Computed values

Formula; Space group; Case; Theory; Result
L12 AgCu3; Pm-3m; neutral Ag-on-Cu antisite, 32-atom cell; WC; density of states within about 0.4 eV of the Fermi energy 0.299 states/eV per atom
PbGaPuO5; C2/c; -; r2SCAN+U; "main component Vzz of the EFG tensor at Pb 29.2 ×10²¹ V/m²; (Vxx − Vyy)/Vzz at the Pb site 0.32; main component Vzz of the EFG tensor at Ga 2.54 ×10²¹ V/m²; (Vxx − Vyy)/Vzz at the Ga site 0.42; size of the Ga NMR quadrupolar coupling CQ 10.5 MHz; position of the highest-frequency peak in the gallium NQR spectrum 5.40 MHz"
C₂₀H₁₂Cl₂N₂Pd; P1̄, #2; -; r2SCAN+rVV10; "2p orbital population per C atom (occupied states) 2.8; mean energy of the filled carbon 2p states measured from the valence band edge -5.08 eV; 3p orbital population per Cl atom (occupied states) 5.6; mean energy of the filled chlorine 3p states measured from the valence band edge -1.74 eV"
C22H26N4O2S2; P-1; -; r2SCAN+rVV10 shifted to the HSE06 gap; "refractive index at 589 nm for light polarized at 37° to a 1.62; refractive index at 589 nm at 29° to the c axis 1.94; RI at 589 nm (vibration direction 27° from b) 1.97"